compound	space group	functional	result
IrRu₃Sn₆LaTe₆	#148	r2SCAN meta-GGA	crystal density 8.38 g/cm^3; energy relative to competing phases 40 meV atom⁻¹; cohesive energy 4.22 eV per atom
Zn₂Co₄Fe₂C	#139	r2SCAN + spin-orbit coupling	μ₀M_spin 1.19 T
PtCs₂Br₃Cl	#38	r2SCAN+rVV10 shifted to the HSE06 gap	energy at which direct absorption first reaches 1 per micrometre 4.49 eV; theoretical optical absorption onset relative to Eg 1.35 eV; energy at which direct absorption first reaches 10 per micrometre 4.96 eV; direct contribution to the absorption coefficient at 589 nm 0.00 per μm; ideal solar cell efficiency for a 0.5 μm thick absorber with direct absorption only 0.1 %
Ga₄GeSe₇	#7	r2SCAN+rVV10	convex hull distance ΔE_hull 15 meV atom⁻¹; cohesive energy 3.53 eV per atom; crystal density 4.79 g/cm^3